formula  space group  method  remark  formation energy [eV/atom]
tetragonal CsAuI3 perovskite  -  HSEsol  -  -0.79
Rb4BiNp3S8  R-3m  r²SCAN+rVV10  -  -1.68
VGe3O8  Immm  PBEsol  -  -1.94
Sr5ZnGa4  P4/mmm  r2SCAN  -  -0.35
AlBiS  Cmc2_1  vdW-DF2  doubtful: it includes the strain energy of another functional's geometry  -0.78
Tl3UI2F6  C2/m  r²SCAN+U  -  -2.43
La2Rh  Pnma  r2SCAN  -  -0.61
Ba4ZrNb9O18  I4/mmm  r2SCAN  -  -2.89